Measurements on MoRh (phase not stated) find a band gap of 0 eV (a metal, no gap). HSE06 hybrid DFT gives MoRh (P2₁/m) a theoretical electronic band gap of 0.00 eV. evGW0@r2SCAN gives HfSe₂I₂ (C2/m) a theoretical electronic band gap of 2.64 eV. an optimally tuned hybrid with spin-orbit coupling gives RbPSeS2 (Immm) a theoretical electronic band gap of 3.13 eV. r2SCAN+rVV10 gives Co₂ZrGe₂ (I4/mmm) (-0.8% isotropic strain within the (110) plane) a theoretical electronic band gap of 0.00 eV. r2SCAN meta-GGA predicts that Ta₄Nb₂Mn₇H₃ (R32) has a theoretical electronic band gap of 0.00 eV. HISS gives Sc6Bi2SbS3 (C2/m) (-1.6% uniaxial strain along [010]) a theoretical electronic band gap of 0.00 eV. Measurements on unstrained SiC (beta, F-43m) find a band gap of 2.4 eV. rSCAN predicts that 3C-SiC (F-43m) (+1% biaxial strain in the (110) plane) has a theoretical electronic band gap of 1.65 eV. r2SCAN meta-GGA gives Ca3PtSn5 (P-62m) a theoretical electronic band gap of 0.00 eV. r2SCAN meta-GGA predicts that Cd₃S₂Te (Immm) has a theoretical electronic band gap of 0.00 eV. DFT (PBEsol) predicts that ZrCuAl₂ (Cmcm) has a theoretical electronic band gap of 0.00 eV. r2SCAN+rVV10 predicts that CsNb₃SBr₇ (P2₁/c) has a theoretical electronic band gap of 0.00 eV. r2SCAN meta-GGA predicts that ScPdAu (I4mm) has a theoretical electronic band gap of 0.00 eV. rSCAN predicts that Ni4SnSiO8 (F-43m) has a theoretical electronic band gap of 1.88 eV. HSE06 hybrid DFT gives BaCuZn₂F₈ (P1̄) a theoretical electronic band gap of 4.74 eV. HSE06 hybrid DFT gives VIr₃ (I4/mmm) a theoretical electronic band gap of 0.00 eV. r2SCAN meta-GGA predicts that Y₂Co₃NiSi₄ (C222) has a theoretical electronic band gap of 0.00 eV. When Zn2SiO4 (willemite, R-3) is measured, the band gap is 5.4 eV. optB86b-vdW gives zinc orthosilicate (Zn₂SiO₄) (Pbam) a theoretical electronic band gap of 2.48 eV. HSE06+D3(BJ) gives TiMoS₂Se₂ (P3m1) (uniaxial [112̄0] strain of +1.5%) a theoretical electronic band gap of 0.00 eV. mTASK gives a ScAuAg(100) slab (P4/nmm) (3.5 Å thick) a theoretical electronic band gap of 0.00 eV. r2SCAN+rVV10 gives Ba₂Sb (Pnma) a theoretical electronic band gap of 0.00 eV. PBE0 gives PbGe2Cl6 (C2/m) (-2% uniaxial strain along [100]) a theoretical electronic band gap of 4.42 eV. HSE06 hybrid DFT predicts that Rb2MnH6 (Fm-3m) has a theoretical electronic band gap of 4.51 eV. r2SCAN+rVV10 predicts that LiIn₂GeBr₅ (Cmc2₁) has a theoretical electronic band gap of 1.80 eV. r2SCAN meta-GGA predicts that CaCoRuSi2 (I-4m2) has a theoretical electronic band gap of 0.00 eV. PBEsol+DMFT predicts that CoPd2Ge8 (P-1) has a theoretical electronic band gap of 0.00 eV. r2SCAN+rVV10 gives Ba5As2PO (Cmc21) a theoretical electronic band gap of 0.41 eV. HISS gives CaBiO₃ (R3) (10 GPa) a theoretical electronic band gap of 3.91 eV. r2SCAN0 predicts that thallous borohydride (TlBH₄) (F4̄3m) has a theoretical electronic band gap of 5.78 eV. HSE06 hybrid DFT predicts that spinel ZnCo₂S₄ has a theoretical electronic band gap of 1.73 eV. HSE06 hybrid DFT predicts that Al4N3P (P-43m) has a theoretical electronic band gap of 0.61 eV. LC-ωPBE gives silicon monoselenide (SiSe) (Imma) a theoretical electronic band gap of 5.28 eV. HSE06 hybrid DFT predicts that InAl₃PSb₃ (R3m) has a theoretical electronic band gap of 1.19 eV.